Computed values

Nb2InYO8 (#3)
functional: DFT-LDA
remark: doubtful: it includes the strain energy of another functional's geometry
enthalpy of formation: -3.11 eV atom⁻¹

Ni2CoMo2Si4 (#156)
functional: r2SCAN meta-GGA
enthalpy of formation: -0.06 eV atom⁻¹

Nb2Ta2CN (#44), constrained to the Ta2Mo2CN lattice
functional: r2SCAN meta-GGA
mean nearest-neighbor separation: 2.090 Å
avg. NN distance at the Nb site (3 neighbors): 2.152 Å

AlPS2Se2 (P1)
functional: MACE-MPA-0 (machine-learned potential)
incompressibility: 20 GPa